Computed values

Compound & Symmetry & Theory & Result \\
\hline
Zn$_{3}$MgBa$_{3}$ & Cmcm, orthorhombic & r2SCAN meta-GGA & energy above the hull (EAH) 38 meV per atom; atomization energy per atom 1.89 eV/atom; Fermi-level density of states 0.70 per eV per atom; γ$_{bare}$ 11.48 mJ/(mol K²); density 4.51 g/cm^3 \\
Ga$_{2}$InPd$_{7}$ & I4/mmm, tetragonal & r2SCAN meta-GGA & energy above the hull (EAH) 58 meV per atom; atomization energy per atom 4.21 eV/atom; Fermi-level density of states 0.22 per eV per atom; γ$_{bare}$ 5.1 mJ/(mol K²); density 10.26 g/cm^3 \\
AlIr$_{4}$Ca$_{2}$Ge$_{3}$ & P$\bar{4}$m2, tetragonal & r2SCAN meta-GGA & energy above the hull (EAH) 37 meV per atom; atomization energy per atom 5.55 eV/atom; Fermi-level density of states 0.38 per eV per atom; γ$_{bare}$ 9.0 mJ/(mol K²); density 10.16 g/cm^3; heat of formation with spin-orbit effects included -0.743 eV/atom \\
Ti$_{3}$Se$_{2}$ & I4/mmm, tetragonal & r2SCAN+rVV10 & energy above the hull (EAH) 43 meV per atom; atomization energy per atom 5.09 eV/atom; Fermi-level density of states 0.39 per eV per atom; γ$_{bare}$ 4.55 mJ/(mol K²); density 5.39 g/cm^3 \\